With r²SCAN+rVV10, we obtain for monoclinic C₆H₆Cl₂FeN₂S₂ in C2/c an average Bader charge of Fe of 1.39 e, an average Bader charge of C of 0.20 e, an average Bader charge of N of -1.32 e, an average Bader charge of H of 0.13 e, an average Bader charge of S of 0.36 e and an average Bader charge of Cl of -0.71 e.
With DFT (r2SCAN), we obtain for orthorhombic MoNi₂Pt in Pnma a per-atom electron population of the occupied Mo(4d) states of 5.3, an E_F-referenced center of mass of the occupied Mo 4d partial DOS of -3.45 eV, a per-atom electron population of the occupied Ni(3d) states of 8.8, an E_F-referenced center of mass of the occupied Ni 3d partial DOS of -2.21 eV, a per-atom electron population of the occupied Pt(5d) states of 8.9 and an E_F-referenced center of mass of the occupied Pt 5d partial DOS of -4.44 eV.
With HSE06 + SOC, we obtain for p-type carriers in monoclinic Li₂Sn(OH)₆·2H₂O in P2₁/c (remark: The holes are so heavy that they may hop rather than move in bands, which the calculation assumes) a thermoelectric power at 300 K and a carrier density of 1e+18 cm⁻³ of 828 uV/K, a thermoelectric power at 300 K and a carrier density of 1e+19 cm⁻³ of 630 uV/K, a thermoelectric power at 300 K and a carrier density of 1e+20 cm⁻³ of 431 uV/K and a thermoelectric power at 300 K and a carrier density of 1e+21 cm⁻³ of 230 uV/K.
With hybrid DFT (HSE06), we obtain for trigonal RbBaYCl₆ in P-31c a calculated smallest valence-to-conduction band separation at the same k-point of 6.72 eV and a calculated electronic band gap E_g with SOC included of 6.64 eV.
Calculations on trigonal Cs₃KCu₂F₉ in P-3m1 with r²SCAN shifted to the HSE06 gap yield a static refractive index n(0) of 2.37, an optical permittivity ε_opt of 5.61, a refractive index at a wavelength of 589 nm of 1.69, a Δn (long-wavelength limit) of 1.541, a Δn at 589 nm of 1.391 and a lowest photon energy with direct absorption coefficient α_dir ≥ 1 μm⁻¹ of 0.92 eV.
Calculations on rhombohedral ordered In₀.₂Ga₀.₈P in R3m (uniaxially strained by +1% along [0001]) with MACE-MPA-0 (machine-learned potential) yield a cell volume per atom of 22.2 Å³/atom.
With DFT (r2SCAN), we obtain for cubic CoPdAs in F-43m (fixed RuPdAs cell) (remark: doubtful: the cells may be in different spin or electronic states, so their differences needn't come from the stated change) a lowest Γ-point phonon frequency excluding acoustic modes (imaginary reported as negative) of 162.7 cm-1.
Calculations on Ba2LuPO6 in Fm-3m with DFT-PBEsol yield a static ε_r of 19.9.
Calculations on Al4NAs3 in Amm2 (at 6 GPa) with DFT (r2SCAN) yield a cell volume per atom of 18.0 Å³/atom.
Calculations on Ra4SeS3 in Cmmm with r²SCAN+rVV10 yield a selenium electric field gradient (V_zz) of 0.33 ×10²¹ V/m² and a η of the EFG at Se of 0.87.
With DFT (r2SCAN), we obtain for the (001) tetragonal Sr₄Mg₃Ag surface in P4/mmm (terminated by Sr over Ag and, on the other side, terminated by Mg over Sr, Mg, Sr and Mg) a mean surface energy γ of 0.62 J/m2 and an azimuthally averaged mean surface stress (tensile > 0) of 0.6 N/m.
Calculations on VCoRhZn in P4mm with DFT (r2SCAN) yield an interband contribution to ε_2 at 3 eV of 25 and an interband contribution to ε_2 at 5 eV of 9.3.
With DFT (r2SCAN), we obtain for tetragonal CaMg₂In₂ in I4/mmm an interband contribution to ε_2 at 3 eV of 13 and an interband contribution to ε_2 at 5 eV of 3.4.
Calculations on AgIF6 in Fm-3m with SevenNet-0 (machine-learned potential) yield a formation energy of -1.40 eV atom⁻¹.
Calculations on Ba3Au3Sn in C2/m with DFT (r2SCAN) yield a maximum ρλ over the transport axes of 93.4 ×10⁻¹⁶ Ω m².
Calculations on Hf5Co4Ru in P4/mmm with DFT (r2SCAN) yield a modulus of the Hf atomic spin moment with SO coupling of 0.14 μ_B, a modulus of the Co atomic spin moment with SO coupling of 1.45 μ_B and a total spin moment M_spin with spin–orbit coupling (SOC) of 4.01 μB per formula unit.
With DFT-PBEsol, we obtain for cubic ZrV₄W in F-43m (at 9 gigapascals) (remark: without LO-TO splitting) a highest optical phonon frequency at Γ of 383 cm-1.
Calculations on tetragonal Cu₁₂In₃Sn in P4/mmm with DFT (LDA) yield a DOS within ~0.4 eV of E_F of 0.295 states/eV per atom.
With r²SCAN+rVV10, we obtain for hexagonal SrNb₃Se₆ in P6₃/mcm a reflectance at 450 nm of 37 %, a reflectance at 550 nm of 39 %, a reflectance at 633 nm of 35 % and a reflectance at 650 nm of 35 %.
Calculations on SiGe(100) with an Al overlayer with DFT (r2SCAN) yield a γ_int of 0.924 J/m2.
With DFT (r2SCAN), we obtain for cubic BaPtGa in P2₁3 a per-atom electron population of the occupied Ga(4p) states of 2.4 and an E_F-referenced center of mass of the occupied Ga 4p partial DOS of -2.46 eV.
Calculations on orthorhombic Y₁₂Pd₅In in Immm with DFT (r2SCAN) yield an unscreened plasma energy of the conduction electrons of 1.64 eV, a lowest of the three principal unscreened plasma energies of 1.50 eV, a lowest plasmon energy of 11.86 eV, a negative of the ratio of the real to the imaginary part of the permittivity at 633 nm of 0.22, a solar absorptance of an opaque sample of 42 % and a daylight transmission at 10 nm thickness of 29 %.
With DFT-PBEsol, we obtain for trigonal Ba₃S₂Te in P-3m1 a θ_D from elastic constants of 221.3 K.
With DFT (r2SCAN), we obtain for Zr2MnFe3 in R-3m an incompressibility of 133 GPa.
Calculations on trigonal TlRaIO₆ in P312 with DFT (r2SCAN) yield a thallium electric field gradient (V_zz) of 17.7 ×10²¹ V/m², a η of the EFG at Tl of 0.00, a radium electric field gradient (V_zz) of -22.7 ×10²¹ V/m², a η of the EFG at Ra of 0.00, an iodine electric field gradient (V_zz) of 1.31 ×10²¹ V/m² and a η of the EFG at I of 0.00.
Calculations on tetragonal NaBaAgHfS₄ in P-42c with MACE-MPA-0 (machine-learned potential) yield a formation energy of -1.33 eV atom⁻¹.
Calculations on orthorhombic CuInS₂ in Cmmm with DFT (r2SCAN) yield a net magnetic moment μ of 0.00 μB per atom.
With DFT (r2SCAN), we obtain for the (130) surface of Hf2ZrSnN in Cmcm a vacuum work function of 3.90 eV.
Calculations on the (100) surface of HfNbSn in I4/mmm (8.0 Å film) with DFT (r2SCAN) yield a DOS within ~0.2 eV of E_F of 1.121 states/eV per atom.
With r²SCAN with HSE06 band edges, we obtain for an O interstitial (Oᵢ) in δ′-SrSiO₃ (remark: further charges may be stable) an acceptor level (0/1-) above E_v of 2.76 eV, an acceptor level (0/1-) below E_c of 3.75 eV, a double acceptor level (1-/2-) above E_v of 3.14 eV and a double acceptor level (1-/2-) below E_c of 3.36 eV.
Calculations on monoclinic FrZr₂S₄ in P2/m with r²SCAN+rVV10 yield a cell volume per atom of 28.4 Å³/atom.
Calculations on rhombohedral FeTiN₂ in R-3m with r²SCAN, harmonic yield a lowest zone-center optical phonon frequency from r2SCAN (imaginary modes shown as negative) of 96 cm-1, a r2SCAN wavenumber of the highest optical mode at Γ excluding the non-analytical term of 634 cm-1, a minimum r2SCAN phonon frequency at cell-doubling zone-boundary points (negative if imaginary) of 96 cm-1, a r²SCAN minimum phonon frequency (negative if imaginary, otherwise set to 0) of -46 cm-1 and a highest phonon frequency calculated with r2SCAN of 634 cm-1.